When wurtzite mercury sulfide is calculated with CHGNet 0.3.0+D3(BJ) (machine-learned potential), the unit cell volume is 104.2 Å³, the number of atoms in the cell is 4 and the volume per atom is 26.06 Å³. We ran r²SCAN+rVV10 on tetragonal KCrAs (P4/nmm) and found that its unit cell volume (Z = 2) is 146.0 Å³. We ran r2SCAN on tetragonal Pd5ZnSe (P4/mmm) and found that its unit cell volume (Z = 1) is 109.6 Å³ and its volume per atom is 15.66 Å³. When rhombohedral C3H12BN (trimethylamine borane) (R3m) is calculated with HSE06+D3(BJ), the unit cell volume (hexagonal axes, 51 atoms) is 386.1 Å³. We ran r2SCAN on tetragonal KPd4Se2F4 (P-42m) and found that its unit cell volume is 205.4 Å³ and its number of formula units Z is 1. When rhombohedral Ge4STe3 (R-3m) is calculated with PBEsol, the unit cell volume (hexagonal axes) is 573.9 Å³ and the number of formula units Z is 3. When low-cristobalite aluminum phosphate is calculated with OFR2, the unit cell volume (24 atoms) is 334.0 Å³. When hexagonal ordered LaZnGe0.5Sn0.5 (P-6m2) is calculated with HSE06, the unit cell volume (6 atoms) is 149.2 Å³.